Calculated properties

HSE06 gives YIO4 (space group Pc, No. 7) a calculated VBM–CBM gap of 3.90 eV. PBE gives Ti8Sn (space group Cmcm, No. 63) a calculated VBM–CBM gap of 0.00 eV. HSE06 predicts that Ca2MgH4Te (space group P4/mmm) has a calculated VBM–CBM gap of 0.33 eV. GW (G0W0@r2SCAN) gives LiClO4·H2O (space group P1) a calculated VBM–CBM gap of 10.31 eV.